{"compound": "Cu2MgGeSe4", "space_group": "I-42m", "method": "HSE06", "unit-cell volume [Å³]": 366.1, "number of formula units Z": 2}